When monoclinic Al<sub>3</sub>GaAs<sub>4</sub> [Cm, No. 8] is calculated with DFT-LDA (remark: doubtful), the volume of the unit cell is 357.8 Å³ and the number of formula units Z is 2. We ran r²SCAN on orthorhombic RuPt [Pmmn, No. 59] and found that its conventional cell volume (4 atoms) is 57.52 Å³ and its volume per atom is 14.38 Å³. We ran GGA-PBEsol on hexagonal Ti<sub>5</sub>Ge<sub>3</sub> [P6<sub>3</sub>/mcm, No. 193] and found that its cell volume V (16 atoms) is 250.6 Å³. When trigonal Sb<sub>4</sub>SeS [P-3m1, No. 164] is calculated with vdW-DF, the volume of the unit cell is 375.8 Å³ and the number of formula units Z is 2. When monoclinic C<sub>9</sub>H<sub>10</sub>N<sub>2</sub>O<sub>4</sub>S [P2<sub>1</sub>, No. 4] is calculated with r²SCAN+rVV10, the cell volume is 486.2 Å³ and the number of atoms in the cell is 52. When orthorhombic SrIn<sub>2</sub> [Imma, No. 74] is calculated with GGA-PBEsol, the cell volume is 346.1 Å³, the number of formula units Z is 4 and the volume per atom is 28.84 Å³. We ran PET-MAD-S 1.6 (machine-learned potential) on tetragonal La<sub>2</sub>HfRh<sub>4</sub>Sn<sub>3</sub> [P-4m2, No. 115] and found that its unit cell volume is 217.7 Å³ and its number of formula units Z is 1. When cubic SrCd [Pm-3m, No. 221] is calculated with GGA-PBEsol, the unit cell volume (Z = 1) is 62.80 Å³. We ran r²SCAN+U on Al2V2O7 [C2/c] and found that its unit cell volume (44 atoms) is 502.0 Å³ and its volume per atom is 11.41 Å³. We ran r²SCAN+U on triclinic La<sub>2</sub>CuRhO<sub>6</sub> [P-1, No. 2] and found that its conventional cell volume (20 atoms) is 249.0 Å³. We ran r²SCAN+rVV10 on rhombohedral La<sub>4</sub>Te<sub>3</sub>S [R-3m, No. 166] and found that its cell volume (hexagonal axes) is 755.3 Å³ and its number of atoms in the cell is 24. When MgZnO2 [P3m1] is calculated with GGA-PBEsol, the unit cell volume is 47.42 Å³ and the number of atoms in the cell is 4. We ran GGA-PBEsol on NbNiSi2 [Pmm2] and found that its unit cell volume (Z = 4) is 217.3 Å³ and its volume per atom is 13.58 Å³. When cubic FeZr<sub>4</sub>Ru<sub>3</sub>Te<sub>4</sub> [P-43m, No. 215] is calculated with r²SCAN+rVV10, the unit cell volume is 240.5 Å³ and the number of formula units Z is 1. When MoRh3Zn2 [P4/mmm] is calculated with GGA-PBEsol, the volume of the unit cell is 81.22 Å³ and the number of formula units Z is 1. We ran r²SCAN+D3(BJ) on rhombohedral TiS<sub>2</sub> (titanium disulphide) [R3m, No. 160] and found that its conventional cell volume (hexagonal axes) is 172.4 Å³, its number of atoms in the cell is 9 and its volume per atom is 19.15 Å³. When tetragonal Sr<sub>5</sub>ScMn<sub>2</sub>O<sub>10</sub> [I4/mmm, No. 139] is calculated with PBE+U, the cell volume V is 510.5 Å³ and the number of atoms in the cell is 36. We ran r²SCAN on tetragonal BaSr<sub>3</sub>Ni<sub>4</sub>Si<sub>4</sub> [I4mm, No. 107] and found that its conventional cell volume is 586.9 Å³ and its number of formula units Z is 2. We ran MACE-MPA-0 (machine-learned potential) on tetragonal ZrTiSi [I4/mmm, No. 139] and found that its conventional cell volume is 212.8 Å³ and its number of formula units Z is 4. We ran r²SCAN on SbGaAs2 [P-4m2] and found that its unit cell volume is 111.4 Å³ and its number of atoms in the cell is 4. We ran GFN1-xTB (tight binding) on tetragonal ScGa<sub>4</sub>N<sub>5</sub> [I4/m, No. 87] and found that its cell volume is 202.9 Å³, its number of formula units Z is 2 and its volume per atom is 10.14 Å³. We ran r²SCAN+U+rVV10 on monoclinic CsMn<sub>2</sub>GeI<sub>8</sub> [C2/m, No. 12] and found that its volume of the unit cell is 984.0 Å³ and its number of formula units Z is 2. We ran rev-vdW-DF2 on MoO2 [I41/amd] and found that its unit cell volume is 155.2 Å³ and its number of atoms in the cell is 12. We ran PET-MAD-S 1.6 (machine-learned potential) on tetragonal SnPb<sub>2</sub>Si<sub>13</sub> [P-42m, No. 111] and found that its volume of the conventional unit cell is 370.7 Å³ and its number of atoms in the cell is 16.